Calculated properties

crystal  space group  method  result
F6Fr2Tc  P-3m1  r2SCAN meta-GGA  maximum sphere-projected spin moment 1.73 μ_B
LiNp2Rb2Se6  C2/m  r2SCAN+rVV10  maximum sphere-projected spin moment 2.83 μ_B
LiNbO3-type manganese metastannate  -  r2SCAN+U  maximum sphere-projected spin moment 4.18 μ_B; average spin splitting in the highest 1 eV of occupied states 0.033 eV; mean spin splitting ⟨ΔE_s⟩ of the empty bands (lowest 1 eV) 0.00 eV; altermagnetic stabilisation energy, min E_other − min E_AM 4.5 meV per magnetic atom
orthorhombic barium vanadium sulfide  Cmc21  r2SCAN meta-GGA  maximum sphere-projected spin moment 0.89 μ_B; altermagnetic stabilisation energy, min E_other − min E_AM -29 meV per magnetic atom
NpS5Tl5  P-1  r2SCAN+rVV10  maximum sphere-projected spin moment 2.41 μ_B
nickel niobate  P321  r2SCAN+U  maximum sphere-projected spin moment 1.69 μ_B
FeY3  Cmcm  r2SCAN meta-GGA  maximum sphere-projected spin moment 2.45 μ_B
CFeMgSc2  P4/mmm  r2SCAN meta-GGA  maximum sphere-projected spin moment 1.85 μ_B